DFT results

| compound | symmetry | theory | r2SCAN band gap with spin-orbit coupling [eV] |
|---|---|---|---|
| TlS2AtO8 | C2/m | r2SCAN + spin-orbit coupling | 2.96 |
| Na$_{4}$LiBiO$_{5}$ | C2/m | r2SCAN + spin-orbit coupling | 1.65 |
| C20H19ClN2O | P1 | r2SCAN + spin-orbit coupling | 3.32 |
| In$_{2}$GaAs$_{3}$ | I$\bar{4}$m2 | r2SCAN + spin-orbit coupling | 0.17 |
| Na$_{3}$Pb$_{2}$PaSe$_{6}$ | C2/m | r2SCAN + spin-orbit coupling | 1.28 |
| AgBi$_{2}$SbS$_{5}$ | Cmc2$_{1}$ | r2SCAN + spin-orbit coupling | 0.48 |
| SrZnUO$_{5}$ | C2/c | r2SCAN + spin-orbit coupling | 1.75 |
| RbLiSnO2 | C2/m | r2SCAN + spin-orbit coupling | 2.38 |
| KTiPSe$_{5}$ | C2/m | r2SCAN + spin-orbit coupling | 1.05 |
| C$_{11}$H$_{15}$ClN$_{4}$ | P2$_{1}$ | r2SCAN + spin-orbit coupling | 4.41 |
| C$_{2}$H$_{6}$CsF$_{2}$Ga | C2/c | r2SCAN + spin-orbit coupling | 5.25 |
| SrCuSbS$_{3}$ | Pbam | r2SCAN + spin-orbit coupling | 1.25 |